Calculations on Ba3Cu4Sb4 in Immm with r2SCAN meta-GGA yield a unit cell volume (22 atoms) of 565.8 Å³ and a volume per atom of 25.72 Å³.
With PET-OMat-S+D3(BJ) (machine-learned potential), we obtain for W2SSe3 in P-3m1 a unit cell volume (12 atoms) of 232.3 Å³.
With r2SCAN+rVV10, we obtain for Ho₃PON₄ in I4/mcm a unit cell volume of 414.4 Å³, a number of formula units Z of 4 and a volume per atom of 11.51 Å³.
Calculations on ScZnAlO₄ in R3m with DFT (PBEsol) yield a unit-cell volume (hexagonal axes) of 226.6 Å³ and a number of formula units Z of 3.
With PET-OMAD-S+D3(BJ) (machine-learned potential), we obtain for AgAlSSe in Cc a unit cell volume (16 atoms) of 343.6 Å³.
Calculations on TlBiSe2 in R-3m with r2SCAN meta-GGA yield a volume of the conventional unit cell (hexagonal axes) of 361.9 Å³ and a number of atoms in the cell of 12.
With OFR2, we obtain for PtAl in P4/nmm a volume of the conventional unit cell (4 atoms) of 58.69 Å³.
With r2SCAN meta-GGA, we obtain for RbPaTiO₅ in C2/c a cell volume (32 atoms) of 555.8 Å³ and a volume per atom of 17.37 Å³.
Calculations on vacancy-ordered double perovskite Cs₂TeBr₆ with vdW-DF2 yield a unit cell volume of 1427 Å³, a number of formula units Z of 4 and a volume per atom of 39.63 Å³.
Calculations on Ti₂Cd in I4/mmm with DFT (PBE) yield a volume of the conventional unit cell (Z = 2) of 110.9 Å³.
Calculations on NbAu₃ in P4/mmm with DFT-LDA yield a conventional cell volume (4 atoms) of 66.28 Å³.
With SevenNet-l3i5 (machine-learned potential), we obtain for AgIn₄ in I4/mmm a conventional cell volume of 252.7 Å³ and a number of formula units Z of 2.